DFT results

Compound & Symmetry & Case & Method & Result \\
\hline
BeCdSn2As4 & I-4, No. 82 & Ni-on-Sn substitution (Ni_Sn), 2d site at (0, 0.5, 0.75) & r2SCAN+rVV10 with HSE06 band edges & (1−/0) charge transition level above the VBM 0.42 eV; (1−/0) charge transition level below the CBM 0.42 eV; (2−/1−) charge transition level above the VBM 0.72 eV; (2−/1−) charge transition level below the CBM 0.11 eV \\
TaCoRuIr & Pmmm & - & r2SCAN & maximum ρλ over the transport axes 20.0 ×10⁻¹⁶ Ω m² \\
CaAg2Ga3 & C2/m & - & r2SCAN & L* value 84; color coordinate a* 2; b* -2; chroma in the CIE L*a*b* colour space 3 \\
Pb5S4Se & R-3m, No. 166 & - & PET-OMAD-S (machine-learned potential) & lowest q = 0 optical phonon frequency ν_opt (minus sign if imaginary) 30.87 1/cm \\